Formula; Space group; System; lab value; Functional; Result
F6SrV; P-1; -; -; r2SCAN+U; calculated least direct gap 1.42 eV
Ag4CaF6; P1; -; -; r2SCAN shifted to the HSE06 gap; "refractive index at long wavelengths 1.78; electronic permittivity 3.17; refractive index at 589 nm 1.83; birefringence at long wavelengths 0.018; birefringence at 589 nm 0.021; onset of direct absorption at 1 per μm 2.88 eV"
ClH2La; R-3m; freestanding sheet, 1L; -; HSE06+D3; cleavage energy 0.17 J/m²
GaMgTm; P-62m; (10-10) surface, Ga-terminated, with Tm beneath; -; r2SCAN; work function 4.02 eV
B2C2Y; P4/mbm; -; -; r2SCAN, for the best-conducting or the mean polarisation; energy of the lowest plasmon for the best-conducting or the mean polarisation 1.65 eV
ordered Cs0.5Na0.5HgF4; P-1; -; -; HSE06; "calculated least direct gap 2.37 eV; calculated band gap with spin-orbit coupling 2.23 eV"
AuO7ScV2; C2; -; -; r2SCAN-L; volume 13.7 Å³ per atom
Fe6InY12; Im-3; -; -; r2SCAN; "elastic constant (C11) 87.4 GPa; elastic constant (C12) 37.0 GPa; elastic constant (C44) 31.3 GPa"
B2 CoGa; Pm-3m; -; -; r2SCAN; "strongest Raman line efficiency 0 ×10⁻⁹ per cm per sr; total Raman efficiency 0 ×10⁻⁹ per cm per sr"
AlCa2Ni6Si; R-3; -; -; r2SCAN; "reflectance (450 nm) 52 %; reflectance (550 nm) 56 %; reflectance (633 nm) 56 %; reflectance (650 nm) 56 %"
Fe3Ni2; R-3m; -; Fe0.60Ni0.40 (alloy, Fm-3m): shear modulus = 72 GPa (paramagnetic-state modulus); r2SCAN; "shear modulus 60 GPa; Young's modulus 163 GPa"
Sr2TlSi2; Cmmm; -; -; r2SCAN; "nearest neighbours (Si–Si) 2.38 Å; nearest neighbours (Sr–Si) 3.23 Å; nearest neighbours (Tl–Si) 3.27 Å"